With r²SCAN, against HSE06's band edges, we obtain for a cobalt interstitial (Co_i) in monoclinic gallium oxide a depth of the donor charge transition level from the CBM of 0.15 eV and a deepest defect level measured from the nearest band edge of 1.60 eV.

With r²SCAN+rVV10, against HSE06's band edges, we obtain for silicon-site cobalt (Co_Si) in Ge2SiSe6 in C2/c, No. 15 a depth of the donor charge transition level from the CBM of 1.81 eV, an acceptor CTL w.r.t. VBM of 0.72 eV and a deepest defect level measured from the nearest band edge of 0.72 eV.